Calculated properties

r2SCAN run on Mn-Pd-Sn compound Mn3Pd12Sn (P4/mmm) finished: E_hull = 10 meV/atom, energy of cohesion = 4.27 eV/atom, electronic density of states at the Fermi level N(E_F) = 0.76 per eV per atom, unrenormalized Sommerfeld coefficient γ_0 = 28.6 mJ/(mol K²), mass density = 10.69 g cm⁻³, formation energy with SOC = -0.385 eV/atom